Computed values

tetragonal Sc₅Sb₄Te (space group I4/m)
functional: RPBE
H adsorption energy (RPBE): 0.65 eV